Within DFT-HSE06, tetragonal AlBe2LiSe4 [#121] is found to have a calculated minimum direct energy gap of 3.65 eV, a calculated SOC-corrected band gap of 3.51 eV and a calculated direct gap Eg,dir with spin-orbit coupling included of 3.51 eV.

Within DFT-r2SCAN, Ta8Al7 [P42/mnm] is found to have a mean Bader effective charge QB of Ta of -0.08 e and a mean Bader effective charge QB of Al of 0.09 e.

monoclinic MnCdSe2 [#8] was studied in DFT-PBEsol, where its average electron effective mass equals 0.15 mₑ.

Within DFT-r2SCAN, orthorhombic Ni2Sc3Si3 [#63] is found to have a root mean square displacement (RMSD) of Sc along the crystallographic a axis at 298 K of 0.076 angstrom, a b-axis RMS displacement of Sc at 298 K of 0.072 angstrom, a u_rms,∥c(Sc, 298 K) of 0.069 angstrom, a root mean square displacement (RMSD) of Ni along the crystallographic a axis at 298 K of 0.070 angstrom, a b-axis RMS displacement of Ni at 298 K of 0.077 angstrom and a u_rms,∥c(Ni, 298 K) of 0.089 angstrom.

Within DFT-r2SCAN, tetragonal InAu2Ba2 [#127] is found to have a resistivity–mean free path product along the worst axis of 22.5 ×10⁻¹⁶ Ω m².

Within SOGGA, a substitutional Cr impurity at the Mo site in orthorhombic MoP2 [#36] (substitution level 1/12) is found to have a density of states N(E) averaged over approximately EF ± 0.4 eV of 0.185 states/eV per atom.

monoclinic ZrSe3 [#11] (-1% axial strain in the [010] direction) was studied in HSE06+D3(BJ), where its calculated smallest direct gap equals 0.975 eV, its energy difference ΔE with respect to the unstrained lattice equals 0.978 meV atom⁻¹ and its uniaxial stress (+ tensile, − compressive) equals -1.384 GPa.

Al on Zn's site in La3ZnAlS7 [P63] was studied in r2SCAN with HSE06 band edges, where its zero-phonon energy for hole capture at a centre of charge 0 equals 2.24 eV, its structural relaxation energy after a defect of charge 0 captures a hole equals 0.74 eV, its avg. phonon energy (h⁺ capture at q = 0) equals 31 meV, its classical hole capture barrier from the configuration coordinate diagram (initial charge 0) equals 0.75 eV, its peak emission energy Eem for hole capture at charge 0 (if radiative) equals 1.50 eV and its free-to-bound emission linewidth at room temperature (hole capture in charge state 0) equals 0.49 eV.

Within r2SCAN+rVV10, monoclinic NbTa2Te6 [#12] is found to have a C44 of 33.5 GPa, a C55 of 21.8 GPa, a C66 of 33.5 GPa, a C15 of 2.8 GPa, a C25 of 5.5 GPa and a C35 of 25.7 GPa.

rhombohedral Ga3Rh2Li3 [#160] was studied in DFT-r2SCAN, where its spectral reflectance R(λ) at 450 nm equals 50 %, its spectral reflectance R(λ) at 550 nm equals 58 %, its spectral reflectance R(λ) at 633 nm equals 64 % and its spectral reflectance R(λ) at 650 nm equals 67 %.

Within DFT-r2SCAN, orthorhombic PtMgCuO4 [#74] (remark: has imaginary modes) is found to have a minimum phonon frequency (negative if imaginary) of -19 cm⁻¹.

monoclinic Cd3Se2S [#9] was studied in HSE06+D3, where its calculated Eg equals 1.75 eV.